cubic TaFe2 (Fd-3m, no. 227) by r2SCAN+rVV10 -> magnetic moment per formula unit 4.16 μB
orthorhombic Y4Mo4O11 (Pbam, no. 55) by r2SCAN+U -> total magnetic moment 0.00 μB per formula unit
tetragonal ZrVO4 (P-4m2, no. 115) by vdW-DF-cx (remark: another spin order may be lower) -> magnetic moment 1.00 μB/formula unit
chalcopyrite BeSiAs2 (I-42d) by rev-vdW-DF2 -> magnetic moment 0.00 μB per formula unit
triclinic Na6Hf2O7 (P-1, no. 2) by r2SCAN+rVV10 -> net magnetic moment 0.00 μB/formula unit
trigonal EuLaPd2As2 (P-3m1, no. 164) by PBEsol+SOC (remark: other calculations of this phase find no net moment) -> total magnetic moment 6.58 μB per formula unit
Fe2Ni3Cu (P4/mmm) by DFT (LDA) (remark: another spin order may be lower) -> magnetic moment 6.45 μB per formula unit
rhombohedral Gd2Ru3Pt (R-3m, no. 166) by PBEsol+U+SOC (remark: another spin order may be lower) -> magnetic moment 13.82 μB/formula unit
rhombohedral BiNiSc2O6 (R3, no. 146) by r2SCAN+U -> magnetic moment 0.00 μB/formula unit
hexagonal CeBr3 (P63/m, no. 176) by DFT-r2SCAN -> total spin moment 1.0 μB per formula unit
trigonal SrGe2N2 (P-3m1, no. 164) by DFT-r2SCAN -> magnetic moment per formula unit 0.00 μB
tetragonal Zn32O15Se16S (I-4, no. 82) by r2SCANh -> total magnetic moment per formula unit 0.00 μ_B